DFT-HSE06 gives copper aluminate [I4₁/amd, No. 141] a calculated least direct gap of 3.17 eV.